CaLa$_{4}$Y$_{3}$Te$_{8}$ (space group No. 166) by r2SCAN+rVV10 => energy above the convex hull 20 meV/atom, atomisation energy per atom 5.00 eV per atom, density of states at the Fermi energy 0.57 per eV per atom, unrenormalised electronic heat capacity coefficient 21.6 mJ/(mol K²), density 6.20 g/cm³, energy of formation including the spin-orbit interaction -1.726 eV per atom
B11 TiAu (space group P4/nmm), +1.6% uniaxial strain along [001], other dimensions held by PBEsol+DMFT => linear specific heat coefficient γ 2.980 mJ/(mol K²)
rocksalt niobium(IV) carbide (NbC) (space group No. 225) by r2SCAN meta-GGA => entropy of lattice vibrations at 50 K 1.4 J/(mol K), entropy of lattice vibrations at 100 K 8.2 J/(mol K), entropy of lattice vibrations at 200 K 23.2 J/(mol K), entropy of lattice vibrations at 298 K 36.4 J/(mol K), entropy of lattice vibrations at 600 K 66.0 J/(mol K), entropy of lattice vibrations at 1000 K 90.2 J/(mol K); vs expt.: standard entropy 8.38 cal/(mol K) (NaCl type, 298 K)
Ti$_{2}$Cu$_{3}$Si (space group No. 194) by PBEsol+DMFT => linear specific heat coefficient γ 33.870 mJ/(mol K²)
La$_{2}$PdAs$_{2}$ (space group No. 194) by r2SCAN+rVV10 => energy above the convex hull 3 meV/atom, atomisation energy per atom 5.38 eV per atom, density of states at the Fermi energy 0.13 per eV per atom, unrenormalised electronic heat capacity coefficient 1.50 mJ/(mol K²), density 7.06 g/cm³
Zr3CNS (space group P-3m1) by r2SCAN meta-GGA => energy above the convex hull 89 meV/atom, atomisation energy per atom 7.00 eV per atom, density of states at the Fermi energy 0.30 per eV per atom, unrenormalised electronic heat capacity coefficient 4.26 mJ/(mol K²), density 6.42 g/cm³
Ba$_{3}$Pt$_{2}$Au$_{4}$ (space group No. 12) by r2SCAN meta-GGA => energy above the convex hull 54 meV/atom, atomisation energy per atom 4.24 eV per atom, density of states at the Fermi energy 0.32 per eV per atom, unrenormalised electronic heat capacity coefficient 6.66 mJ/(mol K²), density 10.66 g/cm³, energy of formation including the spin-orbit interaction -0.750 eV per atom
Fr$_{2}$Cu$_{2}$Cl$_{5}$ (space group No. 74) by r2SCAN+rVV10 => energy above the convex hull 37 meV/atom, density of states at the Fermi energy 0.26 per eV per atom, unrenormalised electronic heat capacity coefficient 5.40 mJ/(mol K²), density 4.88 g/cm³, energy of formation including the spin-orbit interaction -1.427 eV per atom
Ca$_{2}$CuF$_{6}$ (space group No. 64) by r2SCAN meta-GGA => entropy of lattice vibrations at 50 K 12.6 J/(mol K), entropy of lattice vibrations at 100 K 52.2 J/(mol K), entropy of lattice vibrations at 200 K 141.3 J/(mol K), entropy of lattice vibrations at 298 K 213.3 J/(mol K), entropy of lattice vibrations at 600 K 358.2 J/(mol K), entropy of lattice vibrations at 1000 K 469.8 J/(mol K)
Cd$_{2}$SnSiAs$_{4}$ (space group No. 82) by r2SCAN+rVV10 => Cv (T = 50 K) 69.6 J/(mol K), Cv (T = 100 K) 126.4 J/(mol K), Cv (T = 200 K) 172.0 J/(mol K), Cv (T = 298 K) 185.6 J/(mol K), Cv (T = 600 K) 196.0 J/(mol K), Cv (T = 1000 K) 198.4 J/(mol K)
L12 NbRu3 (space group Pm-3m) by PBEsol+DMFT => linear specific heat coefficient γ 12.068 mJ/(mol K²)
YbLuRh4 (space group F-43m) by r2SCAN meta-GGA => energy above the convex hull 2 meV/atom, atomisation energy per atom 5.40 eV per atom, density of states at the Fermi energy 1.40 per eV per atom, unrenormalised electronic heat capacity coefficient 19.86 mJ/(mol K²), density 12.27 g/cm³, energy of formation including the spin-orbit interaction -0.732 eV per atom